{"compound": "Dy7Mn4HgGa12", "space_group": "P4/m", "method": "PBE", "cell volume [Å³]": 483.4, "number of atoms in the cell": 24}